Calculated properties

With r²SCAN, we obtain for Ti3Cu2Au2 (space group I4/mmm) (remark: metallic, and in good metals electrons carry most of the heat) a ratio of bulk modulus to shear modulus of 2.21, a longitudinal sound velocity vL of 4.93 km/s, a shear wave velocity of 2.62 km/s, an average elastic wave velocity vm of 2.93 km/s, a Debye temperature (ΘD) of 352 K and a minimum lattice thermal conductivity of 0.92 W/m-K.
With r²SCAN, we obtain for Be12BC5 (space group P4/nmm) a ρ of 2.39 g cm⁻³, an E_hull (compound itself excluded from the hull) of 28 meV per atom, a cohesion energy of 5.21 eV/atom and an electronic DOS g(EF) of 0.04 per eV per atom.
With r²SCAN, we obtain for PdAu2Sn6 (space group C2/m) a ⟨q_Bader⟩(Pd) of -0.74 e, a ⟨q_Bader⟩(Au) of -0.86 e and a ⟨q_Bader⟩(Sn) of 0.41 e.
With r²SCAN, we obtain for Hf2ZrCo4Si4 (space group Immm) a Js of 0.15 T and a Fermi-level spin polarization of -2 %.
With HSE, we obtain for B4PAs2Sb (space group Pmm2) a theoretical lowest direct band-gap energy E_dir of 1.458 eV.
Calculations on the Te self-interstitial (Te_i) in Li8N2Te (space group I4_1md) with r2SCAN with HSE06 band edges (remark: further charges may be stable) yield a (−1/−2) CTL above the VBM of 2.35 eV and a (−1/−2) CTL below the CBM of 1.04 eV.
With DD-RSH-CAM, we obtain for a vacancy on the H sublattice (V_H) in CaBr2·6H2O (space group P321) (site 6g at 0.1 0.42 0.1) a (+1/0) CTL above the VBM of 2.40 eV, a (+1/0) CTL below the CBM of 5.11 eV, a (0/−1) CTL above the VBM of 2.42 eV and a (0/−1) CTL below the CBM of 5.09 eV.
With r²SCAN, we obtain for Nb2IrAu (space group P4/mmm) a D(EF) of 0.67 per eV per atom.
Calculations on half-Heusler HfIrBi with r2SCAN + SOC (remark: The undoped crystal's own electrons and holes change the coefficient by 10 μV/K or more up to 10¹⁹ per cm³ at 300 K, up to 10²⁰ at 600 K and up to 10²⁰ at 900 K, and the second set's often at heavier doping and lower temperature too. Those values, of which some even have their sign reversed, hang on the gap, and on giving electrons and holes the same relaxation time. HSE06 gives these bands no gap) yield an intrinsic thermopower at 300 K with a scattering rate proportional to the density of states of -83 μV/K, an intrinsic thermopower at 600 K with a scattering rate proportional to the density of states of -75 μV/K and an intrinsic thermopower at 900 K with a scattering rate proportional to the density of states of -69 μV/K.
Calculations on ThCo5 (space group P6/mmm) with r²SCAN yield an unscreened Drude plasma energy of 3.49 eV, a minimum unscreened plasma energy over polarizations of 3.21 eV, an energy of the lowest-lying plasmon of 9.36 eV, a −Re(ε)/Im(ε) at a wavelength of 633 nm of 0.11, a total solar absorptance of an opaque surface of 36 % and a luminous transmittance T_lum for a 10 nm thin film of 16 %.
With MACE-MPA-0 (machine-learned potential), we obtain for TaNb2Au3 (space group P4/mmm) a bulk modulus B0 of 206 GPa.
With HSE, we obtain for SrMg3Pd2 (space group P6/mmm) a DOS near EF (about ±0.2 eV) of 0.365 states/eV per atom.
Calculations on Sc3ZrSn2N2 (space group P3m1) with r²SCAN yield a Sc 3d partial density of states at the Fermi level per eV per Sc atom of 0.46, a Zr 4d partial density of states at the Fermi level per eV per Zr atom of 0.83, a Sn 5s partial density of states at the Fermi level per eV per Sn atom of 0.023, a Sn 5p partial density of states at the Fermi level per eV per Sn atom of 0.21 and a N 2p partial density of states at the Fermi level per eV per N atom of 0.050.
With r2SCAN+U shifted to the HSE06 gap, we obtain for LaMoO4 (space group C2/c) a refractive index at 589 nm in a direction 39° from the a axis of 2.34, a n(589 nm) at 21° from the b axis of 2.37 and a RI at 589 nm (10° from the c axis) of 2.42.
Calculations on a Nb dopant on a Te site (Nb_Te) in PtTeSe4 (space group C2/m) (in the growth that favours it most) with r2SCAN+rVV10 with HSE06 band edges yield a charge-state +1 formation energy (EF at the VB maximum) of 0.65 eV, a charge-state 0 formation energy (EF at the VB maximum) of 1.06 eV and a charge-state -1 formation energy (EF at the VB maximum) of 1.20 eV.
Calculations on a Li dopant on a Ca site (Li_Ca) in rock-salt calcium selenide with r2SCAN+rVV10 with HSE06 band edges (remark: further charges may be stable) yield a no. of unpaired e⁻ (charge 0) of 1 and a no. of unpaired e⁻ (charge -1) of 0.00.